{"compound": "W₂TmRbO₈", "space_group": "C2/c, #15", "method": "HSE06", "remark": "4f moments left out", "total magnetic moment per atom [μB/atom]": 0.00}
{"compound": "Ti₂Ge₂F₁₅", "space_group": "P3, #143", "method": "r2SCAN+U+rVV10", "total magnetic moment per atom [μB/atom]": 0.00}
{"compound": "U₂CeK₃Te₆", "space_group": "C2/m, #12", "method": "r2SCAN+rVV10", "total magnetic moment per atom [μB/atom]": 0.00}
{"compound": "La2NiGeO6", "space_group": "P21/c", "method": "r2SCAN+U", "total magnetic moment per atom [μB/atom]": 0.00}
{"compound": "K2NpS4", "space_group": "I4/mmm", "method": "r2SCAN+rVV10", "total magnetic moment per atom [μB/atom]": 0.00}
{"compound": "VNp₃Na₄S₈", "space_group": "R3̄m, #166", "method": "r²SCAN", "total magnetic moment per atom [μB/atom]": 0.50}
{"compound": "La5Sn3C", "space_group": "P63/mcm", "method": "r²SCAN", "total magnetic moment per atom [μB/atom]": 0.10}
{"compound": "Pu₃Br₃F₅", "space_group": "P6̄2m, #189", "method": "r2SCAN+rVV10", "total magnetic moment per atom [μB/atom]": 1.45}
{"compound": "InLi₄O₂", "space_group": "P3̄m1, #164", "method": "r²SCAN", "total magnetic moment per atom [μB/atom]": 0.00}
{"compound": "Cu₂YBaO₅", "space_group": "P4/mmm, #123", "method": "r²SCAN", "total magnetic moment per atom [μB/atom]": 0.00}
{"compound": "Al₄Mo₃B₂", "space_group": "Cmmm, #65", "method": "r²SCAN", "remark": "the magnetic order is undecided", "total magnetic moment per atom [μB/atom]": 0.06}
{"compound": "Zn₂EuPN₄", "space_group": "I4̄2m, #121", "method": "r²SCAN", "total magnetic moment per atom [μB/atom]": 0.75}
{"compound": "BaPdSc2O6", "space_group": "Cmcm", "method": "r2SCAN+rVV10", "total magnetic moment per atom [μB/atom]": 0.00}
{"compound": "Au₄Cr", "space_group": "I4/m, #87", "method": "r²SCAN", "total magnetic moment per atom [μB/atom]": 0.00}
{"compound": "Ga₅Ge₃", "space_group": "Pm, #6", "method": "r²SCAN", "total magnetic moment per atom [μB/atom]": 0.00}
{"compound": "Ta₃Li₂N₅", "space_group": "C2/m, #12", "method": "r²SCAN", "total magnetic moment per atom [μB/atom]": 0.00}
{"compound": "Mo₂N", "space_group": "P6₃/mmc, #194", "method": "r2SCAN+rVV10", "total magnetic moment per atom [μB/atom]": 0.00}
{"compound": "Bi₂O₃", "space_group": "R3m, #160", "method": "r²SCAN", "total magnetic moment per atom [μB/atom]": 0.00}
{"compound": "NpNa₃O₄", "space_group": "Fmmm, #69", "method": "r2SCAN+U", "total magnetic moment per atom [μB/atom]": 0.00}
{"compound": "ZnRhCa₂O₆", "space_group": "C2/m, #12", "method": "LDA", "total magnetic moment per atom [μB/atom]": 0.15}
{"compound": "alamosite (PbSiO₃)", "method": "r2SCAN+rVV10", "total magnetic moment per atom [μB/atom]": 0.00}
{"compound": "TlMgSbO4·6H2O", "space_group": "Pmn21", "method": "r2SCAN+rVV10", "total magnetic moment per atom [μB/atom]": 0.00}
{"compound": "HgAl2GeAs4", "space_group": "I-42m", "method": "r2SCAN+rVV10", "total magnetic moment per atom [μB/atom]": 0.00}
{"compound": "Al₅FeY", "space_group": "P4/mmm, #123", "method": "r²SCAN", "total magnetic moment per atom [μB/atom]": 0.00}
{"compound": "AlCoY₃S₇", "space_group": "P6₃, #173", "method": "HSE06", "remark": "doubtful: the run may have ended in a false, metastable or unconverged electronic or spin state", "total magnetic moment per atom [μB/atom]": 0.08}
{"compound": "Co₆VSi", "space_group": "P4/mmm, #123", "method": "r²SCAN", "total magnetic moment per atom [μB/atom]": 0.83}
{"compound": "Zr₂LuAs₃", "space_group": "R3̄m, #166", "method": "r²SCAN", "total magnetic moment per atom [μB/atom]": 0.00}
{"compound": "Ni₃HoB₂", "space_group": "P6/mmm, #191", "method": "r²SCAN", "remark": "not the ground state", "total magnetic moment per atom [μB/atom]": 0.62}
{"compound": "ordered Ba₁.₇₅Sr₀.₂₅La₄CuPtO₁₀", "space_group": "C2/m, #12", "method": "r2SCAN+U", "remark": "the magnetic order is undecided", "total magnetic moment per atom [μB/atom]": 0.06}
{"compound": "TaTiCrC₃", "space_group": "Imm2, #44", "method": "PBEsol", "total magnetic moment per atom [μB/atom]": 0.25}
{"compound": "SnMn₁₅O₂₄", "space_group": "R3̄, #148", "method": "r2SCAN+U", "total magnetic moment per atom [μB/atom]": 1.52}
{"compound": "PtCu₂Y₂Sr₂BaO₁₀", "space_group": "Cm, #8", "method": "r2SCAN+U", "total magnetic moment per atom [μB/atom]": 0.00}